With r²SCAN shifted to the HSE06 gap+SOC, we obtain for Sr8Bi5Cl in I-4 a theoretical onset above band gap of 0.24 eV, an onset of direct absorption at 10 per μm of 1.65 eV, a direct absorption at 589 nm of 29 per μm and an efficiency of an ideal solar cell 0.5 μm thick by direct absorption of 12.0 %. With r²SCAN+U, we obtain for PuMnSrO₆ in P3̄1c, trigonal a theoretical least direct gap of 1.40 eV and a theoretical band gap with spin-orbit coupling of 1.25 eV.